Computed values

Task: estimate the r2SCAN with HSE06 band edges result for the point defect V_Si in MgGa2SiAs4 (space group I-42m) (in the growth that favours it most) (remark: further charges may be stable).
Answer: defect formation enthalpy with the Fermi energy at midgap 2.42 eV

Q: What does r2SCAN with HSE06 band edges give for the point defect V_Te in ZnBe3Te4 (space group P-43m) (in the growth that favours it most) (remark: further charges may be stable)?
A: The defect formation enthalpy with the Fermi energy at midgap is 2.96 eV.

Task: estimate the r2SCAN+rVV10 with HSE06 band edges result for the point defect Se_S in 2H-MoS2 (space group P63/mmc) (in the growth that favours it most).
Answer: defect formation enthalpy with the Fermi energy at midgap 0.01 eV

Q: What does r2SCAN+rVV10 with HSE06 band edges give for Re on Ge's site in α-GeTe (space group R3m) (in the growth that favours it most)?
A: The defect formation enthalpy with the Fermi energy at midgap is 2.98 eV.

Q: What does r2SCAN with HSE06 band edges give for the point defect Ge_Si in Be2GeSiAs4 (space group I-4) (in the growth that favours it most)?
A: The defect formation enthalpy with the Fermi energy at midgap is 0.01 eV.

Q: What does r2SCAN with HSE06 band edges give for Ce on In's site in ZnInGaO4 (space group R3m) (in the growth that favours it most) (remark: further charges may be stable)?
A: The defect formation enthalpy with the Fermi energy at midgap is -0.29 eV.

Q: What does r2SCAN with HSE06 band edges give for the point defect In_Zr in monoclinic ZrO2 (space group P21/c) (in the growth that favours it most) (remark: further charges may be stable)?
A: The defect formation enthalpy with the Fermi energy at midgap is 0.40 eV.

Task: estimate the r2SCAN+rVV10 with HSE06 band edges result for the point defect V_In in luzonite-type In0.75Ga0.25As (space group P-43m) (in the growth that favours it most) (remark: further charges may be stable).
Answer: defect formation enthalpy with the Fermi energy at midgap 2.37 eV

Q: What does r2SCAN with HSE06 band edges give for the point defect Mg_La in La2SnS5 (space group Pbam) (in the growth that favours it most)?
A: The defect formation enthalpy with the Fermi energy at midgap is 1.19 eV.

Task: estimate the r2SCAN with HSE06 band edges result for the point defect Ga_i in GaN (in the growth that favours it most) (remark: further charges may be stable).
Answer: defect formation enthalpy with the Fermi energy at midgap 6.04 eV

Q: What does r2SCAN with HSE06 band edges give for Y on Sr's site in Sr(OH)2 (space group Pnma) (in the growth that favours it most)?
A: The defect formation enthalpy with the Fermi energy at midgap is 0.17 eV.

Q: What does r2SCAN with HSE06 band edges give for the point defect V_B in CaGaO(BO3) (space group Ccc2) (in the growth that favours it most)?
A: The defect formation enthalpy with the Fermi energy at midgap is 4.43 eV.

Task: estimate the r2SCAN+rVV10 with HSE06 band edges result for the point defect C_Sb in ordered Ga0.5Al0.5Sb (space group P-4m2) (in the growth that favours it most).
Answer: defect formation enthalpy with the Fermi energy at midgap 1.89 eV

Task: estimate the r2SCAN+rVV10 with HSE06 band edges result for N on Te's site in Na3NdSc2Te6 (space group C2/m) (site 8j at 0.25 0.18 0.27, in the growth that favours it most).
Answer: defect formation enthalpy with the Fermi energy at midgap 1.61 eV

Task: estimate the r2SCAN+rVV10 with HSE06 band edges result for S on Se's site in Si2SeS3 (space group Cm) (in the growth that favours it most).
Answer: defect formation enthalpy with the Fermi energy at midgap -0.03 eV

Task: estimate the r2SCAN+rVV10 with HSE06 band edges result for the point defect Al_Hf in Hf2TeS6 (space group C2/m) (in the growth that favours it most) (remark: further charges may be stable).
Answer: defect formation enthalpy with the Fermi energy at midgap 0.22 eV

Task: estimate the r2SCAN with HSE06 band edges result for the point defect B_Si in Ba2AgSi3 (space group Fddd) (site 16f at 0.12 0.47 0.12, in the growth that favours it most) (remark: further charges may be stable).
Answer: defect formation enthalpy with the Fermi energy at midgap 1.55 eV

Q: What does r2SCAN+rVV10 with HSE06 band edges give for Au vacancy in AgAuTeSe3 (space group P21/m) (in the growth that favours it most) (remark: further charges may be stable)?
A: The defect formation enthalpy with the Fermi energy at midgap is 1.06 eV.

Q: What does r2SCAN+rVV10 with HSE06 band edges give for interstitial H in CdZnTe2 (space group R3m) (in the growth that favours it most)?
A: The defect formation enthalpy with the Fermi energy at midgap is 2.07 eV.

Task: estimate the r2SCAN with HSE06 band edges result for the point defect Sr_Ba in PbCl2-type BaF2 (in the growth that favours it most) (remark: further charges may be stable).
Answer: defect formation enthalpy with the Fermi energy at midgap 0.18 eV

Q: What does r2SCAN with HSE06 band edges give for the point defect V_O in Cu2MgO4 (space group I41/a) (in equilibrium with the phases into which the crystal would decompose) (remark: further charges may be stable)?
A: The defect formation enthalpy with the Fermi energy at midgap is 1.51 eV.

Task: estimate the r2SCAN+rVV10 with HSE06 band edges result for Sn on P's site in zinc-blende InP (space group F-43m) (in the growth that favours it most).
Answer: defect formation enthalpy with the Fermi energy at midgap 1.38 eV

Q: What does r2SCAN with HSE06 band edges give for the point defect Li_i in witherite (BaCO3) (space group Pnma) (in the growth that favours it most) (remark: further charges may be stable)?
A: The defect formation enthalpy with the Fermi energy at midgap is 0.19 eV.

Q: What does r2SCAN+rVV10 with HSE06 band edges give for the point defect As_Se in Ba2TeSe2 (space group I4/mmm) (in the growth that favours it most)?
A: The defect formation enthalpy with the Fermi energy at midgap is 1.63 eV.

Task: estimate the r2SCAN+rVV10 with HSE06 band edges result for interstitial S in Ge4SeS3 (space group P-1) (in the growth that favours it most) (remark: further charges may be stable).
Answer: defect formation enthalpy with the Fermi energy at midgap 1.82 eV

Task: estimate the r2SCAN with HSE06 band edges result for the point defect V_O in Ta3O6N (space group Cm) (site 2a at 0.97 0 0.57, in the growth that favours it most) (remark: further charges may be stable; By its imaginary polar vibration the perfect crystal would distort at 0 K, and these numbers are for the undistorted form).
Answer: defect formation enthalpy with the Fermi energy at midgap -0.86 eV

Q: What does r2SCAN with HSE06 band edges give for the point defect Al_Mg in BaMg5As4 (space group P-3m1) (site 2d at 1/3 2/3 0.21, in the growth that favours it most)?
A: The defect formation enthalpy with the Fermi energy at midgap is -0.10 eV.

Q: What does r2SCAN+rVV10 with HSE06 band edges give for the point defect H_i in MgCd2Te3 (space group Cc) (in the growth that favours it most)?
A: The defect formation enthalpy with the Fermi energy at midgap is 2.10 eV.

Task: estimate the r2SCAN with HSE06 band edges result for Be on B's site in K4B10O15(OH)4 (space group C2/c) (site 8f at 0.04 0.34 0.83, in the growth that favours it most) (remark: further charges may be stable).
Answer: defect formation enthalpy with the Fermi energy at midgap 0.28 eV

Task: estimate the r2SCAN with HSE06 band edges result for the point defect Cl_O in theta-Al2O3 (site 4i at 0.16 0 0.61, in the growth that favours it most) (remark: further charges may be stable).
Answer: defect formation enthalpy with the Fermi energy at midgap 1.11 eV

Q: What does r2SCAN with HSE06 band edges give for the point defect Al_Mg in T2-MgAl2C2 (in the growth that favours it most)?
A: The defect formation enthalpy with the Fermi energy at midgap is 1.38 eV.

Q: What does r2SCAN with HSE06 band edges give for the point defect Fe_Mo in Ag2Mo2O7 (space group P-1) (site 2i at 0.33 0.32 0.75, in equilibrium with the phases into which the crystal would decompose)?
A: The defect formation enthalpy with the Fermi energy at midgap is 2.07 eV.